DFT results

La₈Pd₂Se₂S₃O (space group C2/m), pressure: 1.5 GPa by SevenNet-0 (machine-learned potential) → cell volume per atom 25.6 Å3/atom
KSr2IrH8 (space group P-3m1) by r2SCAN → hole effective mass in the ab plane 0.49 m_0, effective mass of holes in the c direction 1.1 m_0
ScMgPd₄In₂ (space group R3̄m) by r2SCAN → mean net atomic charge of Sc from Bader analysis 1.64 e, mean net atomic charge of Mg from Bader analysis 1.61 e, mean net atomic charge of Pd from Bader analysis -1.00 e, mean net atomic charge of In from Bader analysis 0.37 e
monoclinic HfO₂, interstitial Ti (Tiᵢ) diffusion, 4+ charge state by r2SCAN (remark: this method missed its lab check) → migration energy barrier in the [1 0 1] direction 2.39 eV
FeB-type YbAg by r2SCAN → intensity reflection coefficient at 450 nm 64 %, intensity reflection coefficient at 550 nm 63 %, intensity reflection coefficient at 633 nm 69 %, intensity reflection coefficient at 650 nm 70 %
Ba₆RhSe₂Br₃ (space group C2/m) by r²SCAN+rVV10 → free-carrier plasma frequency 0.88 eV, root-mean-square Fermi velocity 1.26 ×10⁵ m/s, electrical resistivity times electron MFP 88.9 ×10⁻¹⁶ Ω m², minimum plasma frequency 0.75 eV, ħω_p (max) 1.04 eV, ρλ product along the best axis 67.6 ×10⁻¹⁶ Ω m²
LiNbO3-type MnTiO₃ by r²SCAN+U → max. AM spin splitting 0.09 eV, mean altermagnetic spin-splitting energy ⟨ΔE⟩ 0.018 eV, energy by which the lowest altermagnetic ordering is favored over its best non-AM competitor 1.1 meV per magnetic atom
CsCl-type HoRh by HSE06 → formation enthalpy -1.08 eV per atom [expt.: formation enthalpy -174 kJ/mol (298 K, high temperature calorimetry)]